trigonal Y$_6$NiSi$_2$S$_{14}$ (P3) was studied in r2SCAN and PBEsol+U, where its highest LO frequency of the IR-active modes equals 576 cm-1.